* Gd(NO$_3$)(OH)$_2$ in P2$_1$, no. 4, 155Gd Mössbauer spectrum: r2SCAN+rVV10 isomer shift against a source in SmPd3 (Gd) 0.57 mm/s, quadrupole coupling (Gd) 3.85 mm/s, field gradient Vzz (Gd) 8.76 ×10²¹ V/m², field gradient's asymmetry (Gd) 0.98
* LaGdCu$_2$O$_4$ in P$\bar{3}$m1, no. 164, 155Gd Mössbauer spectrum: r²SCAN isomer shift against a source in SmPd3 (Gd) 0.58 mm/s, quadrupole coupling (Gd) 12.77 mm/s, field gradient Vzz (Gd) 29.0 ×10²¹ V/m², field gradient's asymmetry (Gd) 0.00
* GdLu7O12 in I212121, 155Gd Mössbauer spectrum: r²SCAN isomer shift against a source in SmPd3 (Gd) 0.46 mm/s, quadrupole coupling (Gd) -7.25 mm/s, field gradient Vzz (Gd) -16.5 ×10²¹ V/m², field gradient's asymmetry (Gd) 0.65
* Gd$_3$PdAl$_3$Ge$_2$ in P$\bar{6}$2m, no. 189, 155Gd Mössbauer spectrum: r²SCAN isomer shift against a source in SmPd3 (Gd) 0.44 mm/s
* Na$_3$Gd(BO$_3$)$_2$ in P2$_1$/c, no. 14, 155Gd Mössbauer spectrum: r²SCAN isomer shift against a source in SmPd3 (Gd) 0.56 mm/s, quadrupole coupling (Gd) -2.89 mm/s, field gradient Vzz (Gd) -6.57 ×10²¹ V/m², field gradient's asymmetry (Gd) 0.47
* Gd$_3$Au$_7$Sn$_3$ in P6$_3$/m, no. 176, 155Gd Mössbauer spectrum: r²SCAN isomer shift against a source in SmPd3 (Gd) 0.53 mm/s, quadrupole coupling (Gd) -4.53 mm/s, field gradient Vzz (Gd) -10.3 ×10²¹ V/m², field gradient's asymmetry (Gd) 0.31